formula; method; remark; result
LaCuO2(01-12) covered by La2O2Se(01-11); r2SCAN+rVV10; -; "work of separation 0.938 J/m²; shortest distance across 2.45 Å; interface dipole 0.590 eV"
Gd2O3(110) covered by SrHBr(001); r2SCAN+rVV10; -; "work of separation 0.405 J/m²; shortest distance across 2.30 Å; interface dipole 0.753 eV"
CuGaSe2(101) covered by SrZnF4(101); r2SCAN+rVV10; -; "work of separation 0.823 J/m²; shortest distance across 1.83 Å; interface dipole 0.190 eV"
I-42d ZnSnAs2(110) on I-42d AgInS2(110); r2SCAN+rVV10; -; "work of separation 1.35 J/m²; shortest distance across 2.40 Å; interface dipole -0.30 eV"
P-3m1 SrMg2Bi2(10-11) on Fm-3m PbTe(100); r2SCAN+rVV10; -; "work of separation 0.694 J/m²; shortest distance across 2.84 Å; interface dipole -0.304 eV"
RuSe2(100) covered by AlInP2(100) [zincblende (110)]; r2SCAN+rVV10; -; "work of separation 1.26 J/m²; shortest distance across 2.42 Å; interface dipole 0.262 eV"
P63/mmc BN(0001) on P-3m1 MgBe2N2(0001); r2SCAN+rVV10; -; "work of separation 0.390 J/m²; shortest distance across 3.26 Å; interface dipole -0.279 eV"
CuGaS2(110) covered by AlP(110); r2SCAN+rVV10; -; "work of separation 1.89 J/m²; shortest distance across 2.23 Å; interface dipole -0.06 eV"
BaCu2O2(001) covered by CaHI(001); r2SCAN+rVV10; -; "work of separation 0.321 J/m²; shortest distance across 2.66 Å; interface dipole -0.0633 eV"
P63/mmc AuSn(10-10) on Fd-3m Gd2Ti2O7(110); r2SCAN+rVV10; this method failed a lab check: work of separation; work of separation 0.60 J/m²
Ni(001)/BaWO4(101); r2SCAN+rVV10; this method failed a lab check: a work of adhesion's change between two substrates; "work of separation 0.79 J/m²; work of adhesion (at most twice the metal's surface energy) 0.79 J/m²; contact angle 137 degrees"
AgAlS2(110) covered by Ge2Sb2Te5(0001); r2SCAN+rVV10; -; "work of separation 0.217 J/m²; shortest distance across 2.85 Å; interface dipole -0.646 eV"
MgCN2(01-12) covered by Pb(100); r2SCAN+rVV10; this method failed a lab check: work of separation; work of separation 0.346 J/m²
KHoS2(10-14) covered by ZnSe(110); r2SCAN+rVV10; -; "work of separation 0.540 J/m²; shortest distance across 2.39 Å; interface dipole 1.28 eV"
Fm-3m TiN(100) on R-3m NaRhO2(10-14); r2SCAN+rVV10; this method failed a lab check: work of separation; work of separation 2.92 J/m²
KN3(112) covered by HfB2(11-20); r2SCAN+rVV10; this method failed a lab check: work of separation; work of separation 1.57 J/m²